Computed values

SrBiFeTiO6 [R3]
functional: HSE06 hybrid DFT
remark: not the ground state
magnetic moment: 5.0 μB/formula unit

Cu2Be2O5 [P21, monoclinic]
functional: r2SCAN meta-GGA
remark: the magnetic order is undecided
magnetic moment: 0.00 μB/formula unit

Rb2MgSnS4 [C2]
functional: r²SCAN+rVV10
magnetic moment: 0.00 μB/formula unit

Zn3GaN3 [P-6m2, hexagonal]
functional: r2SCAN meta-GGA
magnetic moment: 0.00 μB/formula unit